Simulation summary

Within PBEsol, harmonic, sodium copper sulfide (NaCu4S4) [No. 12] is found to have a ratio of upper to lower edge frequency of the lowest phonon band gap (PBEsol, 1 if no gap) of 1.23, a harmonic ZPVE at the GGA-PBEsol level of 33.9 meV atom⁻¹, a phonon entropy at 298 K calculated with the PBEsol functional of 298.8 J/(mol K) and a constant-volume heat capacity at 298 K (PBEsol, harmonic approximation) of 207.9 J/(mol K).
Within PBEsol, harmonic, Sc4Ir7Si6 [Im-3m] is found to have a ratio of upper to lower edge frequency of the lowest phonon band gap (PBEsol, 1 if no gap) of 1.23, a harmonic ZPVE at the GGA-PBEsol level of 40.8 meV atom⁻¹, a phonon entropy at 298 K calculated with the PBEsol functional of 479 J/(mol K) and a constant-volume heat capacity at 298 K (PBEsol, harmonic approximation) of 381 J/(mol K).
Within PBEsol, harmonic, GeOsS [Pmn21] is found to have a ratio of upper to lower edge frequency of the lowest phonon band gap (PBEsol, 1 if no gap) of 1.23, a harmonic ZPVE at the GGA-PBEsol level of 44.8 meV atom⁻¹, a phonon entropy at 298 K calculated with the PBEsol functional of 76.8 J/(mol K) and a constant-volume heat capacity at 298 K (PBEsol, harmonic approximation) of 66.0 J/(mol K).
Within PBEsol, harmonic, CsNbCl6 (cesium hexachloroniobate(V)) [No. 216] is found to have a ratio of upper to lower edge frequency of the lowest phonon band gap (PBEsol, 1 if no gap) of 1.19, a harmonic ZPVE at the GGA-PBEsol level of 27.6 meV atom⁻¹, a phonon entropy at 298 K calculated with the PBEsol functional of 350.4 J/(mol K) and a constant-volume heat capacity at 298 K (PBEsol, harmonic approximation) of 187.2 J/(mol K).
titanium cadmium boride (Ti3CdB4) [No. 166] was studied in PBEsol, harmonic, where its ratio of upper to lower edge frequency of the lowest phonon band gap (PBEsol, 1 if no gap) equals 1.36, its harmonic ZPVE at the GGA-PBEsol level equals 84.7 meV atom⁻¹, its phonon entropy at 298 K calculated with the PBEsol functional equals 124.8 J/(mol K) and its constant-volume heat capacity at 298 K (PBEsol, harmonic approximation) equals 133.6 J/(mol K).
BCoLiO3 [No. 2] was studied in PBEsol, harmonic, where its ratio of upper to lower edge frequency of the lowest phonon band gap (PBEsol, 1 if no gap) equals 1.11, its harmonic ZPVE at the GGA-PBEsol level equals 90.3 meV atom⁻¹ and its phonon entropy at 298 K calculated with the PBEsol functional equals 96.6 J/(mol K).
As measured, Na2MoO4 (Fd-3m) has a standard entropy of 159.7 J/(mol K) (298 K). Within PBEsol, harmonic, gamma-sodium molybdate (Na2MoO4) (element: Na) is found to have a ratio of upper to lower edge frequency of the lowest phonon band gap (PBEsol, 1 if no gap) of 1.1, a harmonic ZPVE at the GGA-PBEsol level of 59.0 meV atom⁻¹, a phonon entropy at 298 K calculated with the PBEsol functional of 191.1 J/(mol K), a mean vibration frequency ⟨ω⟩ of sodium atoms with the PBEsol functional of 156 cm-1 and a mean force constant of Na (PBEsol) of 40 N/m.
KAgThS3 [Cmcm] was studied in PBEsol, harmonic, where its ratio of upper to lower edge frequency of the lowest phonon band gap (PBEsol, 1 if no gap) equals 1.37, its harmonic ZPVE at the GGA-PBEsol level equals 29.4 meV atom⁻¹, its phonon entropy at 298 K calculated with the PBEsol functional equals 222.0 J/(mol K) and its constant-volume heat capacity at 298 K (PBEsol, harmonic approximation) equals 141.0 J/(mol K).
Within PBEsol, harmonic, thulium indium boride (Tm6In2B) [No. 225] is found to have a ratio of upper to lower edge frequency of the lowest phonon band gap (PBEsol, 1 if no gap) of 1.05, a harmonic ZPVE at the GGA-PBEsol level of 25.5 meV atom⁻¹, a phonon entropy at 298 K calculated with the PBEsol functional of 387.9 J/(mol K) and a constant-volume heat capacity at 298 K (PBEsol, harmonic approximation) of 211.5 J/(mol K).
Within PBEsol, harmonic, LaB2N3 [Cm] is found to have a ratio of upper to lower edge frequency of the lowest phonon band gap (PBEsol, 1 if no gap) of 1, a harmonic ZPVE at the GGA-PBEsol level of 111.3 meV atom⁻¹ and a phonon entropy at 298 K calculated with the PBEsol functional of 82.8 J/(mol K).
Experimentally, KAlSi2O6 (leucite, I41/a) has a standard entropy of 200 J/(mol K) (298 K). Within PBEsol, harmonic, KAlSi2O6 [P21] is found to have a ratio of upper to lower edge frequency of the lowest phonon band gap (PBEsol, 1 if no gap) of 1.19, a harmonic ZPVE at the GGA-PBEsol level of 88.1 meV atom⁻¹ and a phonon entropy at 298 K calculated with the PBEsol functional of 180 J/(mol K).
lanthanum ruthenium silicide (LaRuSi3) [No. 107] was studied in PBEsol, harmonic, where its ratio of upper to lower edge frequency of the lowest phonon band gap (PBEsol, 1 if no gap) equals 1.24, its harmonic ZPVE at the GGA-PBEsol level equals 41.3 meV atom⁻¹ and its phonon entropy at 298 K calculated with the PBEsol functional equals 137.0 J/(mol K).
RhPtSn intermetallic [No. 62] (element: Sn) was studied in PBEsol, harmonic, where its ratio of upper to lower edge frequency of the lowest phonon band gap (PBEsol, 1 if no gap) equals 1, its harmonic ZPVE at the GGA-PBEsol level equals 24.0 meV atom⁻¹, its phonon entropy at 298 K calculated with the PBEsol functional equals 119.1 J/(mol K), its mean vibration frequency ⟨ω⟩ of tin atoms with the PBEsol functional equals 150 cm-1, its mean force constant of Sn (PBEsol) equals 178 N/m and its Sn RMS thermal displacement per Cartesian direction at 0 K from PBEsol equals 0.0347 angstrom.
lutetium iridium beryllium silicide (LuIr2BeSi) [No. 107] (element: Ir) was studied in PBEsol, harmonic, where its ratio of upper to lower edge frequency of the lowest phonon band gap (PBEsol, 1 if no gap) equals 2.04, its harmonic ZPVE at the GGA-PBEsol level equals 46.3 meV atom⁻¹, its phonon entropy at 298 K calculated with the PBEsol functional equals 145.0 J/(mol K), its mean vibration frequency ⟨ω⟩ of iridium atoms with the PBEsol functional equals 138 cm-1, its mean force constant of Ir (PBEsol) equals 270 N/m and its Ir RMS thermal displacement per Cartesian direction at 0 K from PBEsol equals 0.0276 angstrom.
Within PBEsol, harmonic, NaHgBi intermetallic [No. 216] is found to have a ratio of upper to lower edge frequency of the lowest phonon band gap (PBEsol, 1 if no gap) of 1.63, a harmonic ZPVE at the GGA-PBEsol level of 17.2 meV atom⁻¹, a phonon entropy at 298 K calculated with the PBEsol functional of 147.6 J/(mol K) and a constant-volume heat capacity at 298 K (PBEsol, harmonic approximation) of 73.2 J/(mol K).
Within PBEsol, harmonic, AcBi2ClO4 [No. 123] is found to have a ratio of upper to lower edge frequency of the lowest phonon band gap (PBEsol, 1 if no gap) of 1.09, a harmonic ZPVE at the GGA-PBEsol level of 42.5 meV atom⁻¹, a phonon entropy at 298 K calculated with the PBEsol functional of 244.0 J/(mol K) and a constant-volume heat capacity at 298 K (PBEsol, harmonic approximation) of 175.2 J/(mol K).